Computed values

trigonal V$_2$Fe [P-3m1], at p = 2.5 GPa | PBEsol+DMFT | electronic heat capacity coefficient γ: 4.620 mJ/(mol K²)